Simulation summary

hexagonal Al1 Eu3 Mn1 S7 (P63), 151Eu Mössbauer resonance; r²SCAN; isomeric shift of Eu referred to EuF3 -6.3 mm/s